{"formula": "LaMgCo", "sg": "Cmcm, No. 63", "xc": "DFT (r2SCAN)", "plasma energy [eV]": 2.62, "Fermi velocity vF (rms) [×10⁵ m/s]": 3.86, "product of electrical resistivity ρ and carrier mean free path λ [×10⁻¹⁶ Ω m²]": 30.2, "minimum plasma energy ħω_p [eV]": 1.69, "ħω_p (max) [eV]": 3.01, "best-axis ρλ [×10⁻¹⁶ Ω m²]": 23.0}
{"formula": "Au6GaGe", "sg": "P-1, No. 2", "xc": "DFT (r2SCAN)", "plasma energy [eV]": 6.06, "Fermi velocity vF (rms) [×10⁵ m/s]": 9.01, "product of electrical resistivity ρ and carrier mean free path λ [×10⁻¹⁶ Ω m²]": 12.8, "minimum plasma energy ħω_p [eV]": 5.33, "ħω_p (max) [eV]": 6.59, "best-axis ρλ [×10⁻¹⁶ Ω m²]": 10.9}